First-principles data

tetragonal CaN<sub>4</sub> (space group P4/mbm) by DFT (r2SCAN) → volume per atom 12.9 Å³ per atom
NiNbSe<sub>4</sub>, two-dimensional structure by DFT (PBEsol) → ΔE<sub>f</sub> -0.47 eV per atom
rhombohedral NaSnP (space group R3m) by hybrid DFT (HSE06) → calculated direct gap E<sub>g</sub>^dir 1.90 eV
epsilon-niobium nitride by DFT (r2SCAN) → ΔE<sub>f</sub> -1.33 eV per atom [observed: NbN (phase not stated): formation enthalpy -235.1 kJ/mol, or -1.218 eV/atom (298 K)]
(010)-oriented orthorhombic platinum diphosphide surface (space group Pnnm) by DFT (r2SCAN) → surface energy 1.76 J/m^2
CsK4Br5 (space group I4/mmm) by DFT (r2SCAN) → density 2.91 g/cm3, atomization energy per atom 3.04 eV per atom
trigonal Bi<sub>2</sub>Sn<sub>3</sub>I<sub>6</sub> (space group P-3m1) by r²SCAN+rVV10 → volume per atom 40.0 Å³ per atom
tetragonal silver bismuth sulfide (space group P4/nmm) by DFT (r2SCAN) → net spin moment 0.00 μB/atom
anti-CdI2-type tantalum hemicarbide, +1% uniaxial strain along [0001] by DFT (PBE) (remark: doubtful) → mean Fermi velocity ⟨v<sub>F</sub>⟩ 4.008 10⁵ m/s
LiSn2As2 (space group R-3m), (11-20) surface, 4.0 Å film by DFT (PBEsol) → work function Φ 4.14 eV
tetragonal HfTi<sub>2</sub>N<sub>3</sub> (space group I4/mmm) by DFT (r2SCAN) → ΔE<sub>f</sub> -1.91 eV per atom
cubic double perovskite BiCs2I6Na by hybrid DFT (HSE06) → calculated direct gap E<sub>g</sub>^dir 3.29 eV
InBr3 (space group C2/m) by DFT (PBE) → volume per atom 37.9 Å³ per atom
LaSbTe (space group Pnma) by DFT (r2SCAN) → density 6.73 g/cm3, signed distance to the hull of all other phases (positive above) -93 meV/atom, atomization energy per atom 4.39 eV per atom, density of states at the Fermi level 0.02 per eV per atom
Li6MgZrO6 (space group R3) by hybrid DFT (HSE06) → calculated direct gap E<sub>g</sub>^dir 6.93 eV
monoclinic Se<sub>3</sub>Br<sub>2</sub> (space group C2/m) by rev-vdW-DF2 → ΔE<sub>f</sub> 0.05 eV per atom
orthorhombic Ca<sub>2</sub>Mg<sub>4</sub>Cd<sub>5</sub> (space group Ibam) by DFT (PBEsol) → net spin moment 0.00 μB/atom
tetragonal MnNi<sub>8</sub>Sb (space group I4<sub>1</sub>/a) by DFT (PBE) → maximum local magnetic moment 3.19 Bohr magnetons, saturation magnetization 0.00 T, magnitude of the spin polarization at the Fermi level 0.0 %, energy change from FM to the most stable non-FM ordering -47.5 meV per magnetic atom
monoclinic CeSnF<sub>7</sub> (space group P2<sub>1</sub>) by r²SCAN+U → modulus of rigidity (G) 24.7 GPa, Young's modulus 60 GPa
monoclinic iron(II) oxide (space group P2<sub>1</sub>/c) by r²SCAN+U → density 5.79 g/cm3 [observed: FeO (wuestite, Fm-3m): density 6 g/cm³]
freieslebenite AgPbSbS<sub>3</sub> by DFT (r2SCAN) → density 5.97 g/cm3, signed distance to the hull of all other phases (positive above) 6 meV/atom, atomization energy per atom 3.24 eV per atom [observed: density 6.27 g/cm³ (freieslebenite, monoclinic, calculated from X-ray cell)]
orthorhombic aluminum tantalate (space group Cmmm) by DD-r²SCANH with spin-orbit coupling → minimum direct energy gap less the fundamental gap with the dielectric-dependent hybrid DD-r²SCANH 0.00 eV
orthorhombic ZrTeCl<sub>2</sub> (space group Imm2) by r²SCAN+D4 → volume per atom 29.9 Å³ per atom
hexagonal LiSr<sub>2</sub>Mg<sub>3</sub> (space group P6<sub>3</sub>/mmc) by DFT (PBE) → net spin moment 0.00 μB/atom